Compound & Symmetry & System & Functional & Remark & Computed energy band gap [eV] \\
\hline
IrRhSb$_{6}$ & C2/m, no. 12 & - & hybrid DFT (HSE06) & - & 0.17 \\
Fe3Pd5 & Cmmm & - & DFT (r2SCAN) & - & 0.00 \\
TmCaRbBr$_{6}$ & P$\bar{3}$1c, no. 163 & - & hybrid DFT (HSE06) & 4f levels left out & 6.05 \\
CsSb$_{2}$ & C2/m, no. 12 & - & hybrid DFT (HSE06) & - & 1.13 \\
Co$_{4}$Ni & I4/m, no. 87 & - & DFT (PBEsol) & - & 0.00 \\
GaFeMo$_{2}$N & P4/mmm, no. 123 & on the lattice of Cr2FeGaN & DFT (PBEsol) & - & 0.00 \\
B$_{4}$P$_{2}$AsSb & R3m, no. 160 & at 3 GPa & OFR2 & - & 0.32 \\
InB3Sb2As2 & Amm2 & -1.5% biaxial strain in the (001) plane & hybrid DFT (HSE06) & - & 0.00 \\
Pt$_{2}$CoS$_{4}$ & Imma, no. 74 & - & DFT (r2SCAN) & - & 0.00 \\
Co$_{5}$LiS$_{8}$ & F$\bar{4}$3m, no. 216 & - & hybrid DFT (HSE06) & - & 0.00 \\
NbTa$_{2}$ZrHfC$_{5}$ & Imm2, no. 44 & -1.5% biaxial strain in the (001) plane & DFT-LDA & - & 0.00 \\
Cd$_{5}$Mg$_{2}$O$_{7}$ & Imm2, no. 44 & - & hybrid DFT (HSE06) & - & 1.69 \\
CoP (cobalt monophosphide) & Cmc2$_{1}$, no. 36 & - & hybrid DFT (HSE06) & - & 0.46 \\
C$_{12}$H$_{13}$B$_{2}$N & P$\bar{1}$, no. 2 & - & r²SCAN+rVV10 & - & 2.74 \\
KTaOI4 & C2 & - & r²SCAN+rVV10 & - & 1.11 \\
Mo$_{11}$Hf$_{3}$Y$_{68}$La$_{2}$O$_{144}$ & P1, no. 1 & - & hybrid DFT (HSE06) & - & 3.20 \\
MgAgZn2Se4 & Ama2 & - & r²SCAN+SOC & - & 0.00 \\
SnAu$_{3}$Pd$_{4}$ & I4/mmm, no. 139 & - & DFT (r2SCAN) & - & 0.00 \\
C$_{13}$H$_{9}$BrOS & P2$_{1}$, no. 4 & - & r²SCAN+rVV10 & - & 2.28 \\
Al$_{5}$Cu$_{2}$NiIr$_{2}$ & Cm, no. 8 & - & HSEsol & - & 0.00 \\
HgRa$_{3}$Ge$_{2}$O$_{8}$ & P$\bar{3}$m1, no. 164 & - & DFT (r2SCAN) & - & 2.27 \\
VCsS$_{2}$ & C2/c, no. 15 & on the lattice of CsVSe2 & PBEsol+SOC & - & 0.00 \\
CsAg5F8 & C2/m & - & hybrid DFT (HSE06) & - & 0.00 \\
Ba$_{4}$Te$_{3}$O & Pm$\bar{3}$m, no. 221 & - & HSE12 & - & 2.16 \\